DFT results

WNbSi (Pmmn) was studied in optB88-vdW, where its volume of the conventional unit cell equals 96.03 Å³, its number of formula units Z equals 2 and its volume per atom equals 16.01 Å³.